Calculated properties

Formula	Space group	Case	Functional	Remark	Result
monoclinic benzene (C6H6)	-	under 2 GPa	HSE06+D3	doubtful: two programs disagree under rVV10	(V − V0)/V0 -13.54 %
monoclinic FePd8Au2	C2/m, no. 12	-	r²SCAN	-	principal component of the electric field gradient at the iron site 0.98 ×10²¹ V/m²; electric field gradient asymmetry η at the iron nucleus 0.85
tetragonal LaAgZnGa2	I-4m2, no. 119	-	r²SCAN	-	Bader partial charge averaged over La sites 1.51 e; Bader partial charge averaged over Ag sites -0.59 e; Bader partial charge averaged over Zn sites -0.13 e; Bader partial charge averaged over Ga sites -0.39 e
monoclinic Rb2ScNpTe4	P2/m, no. 10	-	r2SCAN+rVV10	-	energy above the convex hull 18 meV atom⁻¹; cohesive energy 4.04 eV atom⁻¹; density 5.51 g/cm^3; formation energy with SOC -1.383 eV atom⁻¹
tetragonal CsNaSe	P4/nmm, no. 129	-	HSE06	-	computed Eg 3.02 eV
orthorhombic Y2AgTe	Cmcm, no. 63	-	r2SCAN+rVV10	-	electron occupation of the 5p subshell per tellurium atom 4.5; Te 5p-band center vs. EF (occupied states) -4.15 eV
La3RhPt	P21/m	-	r²SCAN	-	ε′(633 nm) -2.3; imaginary part of the relative permittivity at 633 nm 16
monoclinic Li2S5O16	C2/c, no. 15	-	r²SCAN	-	c-axis hole effective mass 36 m₀
InAlP (6.25% In)/AlGaP (75% Al) heterostructure (substrate: GaP(001))	-	-	HSE06+SOC	-	ΔEc (Al0.75Ga0.25P relative to In0.0625Al0.9375P) 0.139 eV; ΔEv (In0.0625Al0.9375P relative to Al0.75Ga0.25P) -0.082 eV; computed bandgap of In0.0625Al0.9375P 2.150 eV; computed bandgap of Al0.75Ga0.25P 2.206 eV
WSeS	P-6m2	Re on W's site, site 1d at 1/3 2/3 0.5	r2SCAN+rVV10 with HSE06 band edges	-	(0/+1) defect level above the top of the valence band 1.12 eV; donor ionization energy (0/+1) 0.05 eV
KTa0.5Nb0.5O3/CaZrO3 heterostructure (substrate: SrZrO3(001))	-	-	a dielectric-dependent hybrid+SOC	this method failed a lab check: barrier for electrons	ΔEc (CaZrO3 relative to KTa0.5Nb0.5O3) 2.28 eV
TlBa2FeO5	Cmc21	-	r2SCAN+U	-	mh* (∥ a) 8.9 m₀; c-axis hole effective mass 10 m₀
Ta2W3N5	P-6m2	-	PBEsol	-	bulk modulus B 387 GPa
hexagonal Sc2CAs	P6_3/mmc, no. 194	-	r²SCAN	-	N(EF) 0.24 per eV per atom
glassy Si0.69Al0.31OxNy (N/(N+O) = 0.28)	-	-	r2SCAN with HSE06's shift	a learned potential made the glass	computed optical band gap (Tauc) 5.371 eV; n at 633 nm 1.685
trigonal LiRuF6	P312, no. 149	under biaxial strain of +1% in the (11-20) plane	CHGNet 0.3.0 (machine-learned potential)	-	lowest zone-center optical phonon frequency (negative if imaginary) 67.71 cm-1